Simulation summary

| Crystal | Symmetry | Functional | L* (CIELAB colour) | CIELAB a* | b* | Chroma (C*ab) |
|---|---|---|---|---|---|---|
| rhombohedral LaRhP2 | R-3m, No. 166 | r2SCAN | 74 | 2 | 1 | 2 |
| monoclinic SrY4S5 | C2/m, No. 12 | r2SCAN | 84 | -4 | 48 | 48 |
| hexagonal Nb4AuC3 | P63/mmc, No. 194 | r2SCAN | 80 | 1 | 5 | 5 |
| tetragonal Ca2Pt3AuSi4 | P-4m2, No. 115 | r2SCAN | 81 | 0.00 | 12 | 12 |
| tetragonal TiTa3Mn2 | P4/mmm, No. 123 | r2SCAN | 80 | 0.00 | 2 | 2 |
| tetragonal YPtGa3 | I4mm, No. 107 | r2SCAN | 81 | -1 | 5 | 6 |
| Sc4RuIr3 | I4/mmm | r2SCAN | 76 | 7 | 17 | 18 |
| tetragonal CaPd4Si3 | P4/mmm, No. 123 | r2SCAN | 82 | -1 | 11 | 11 |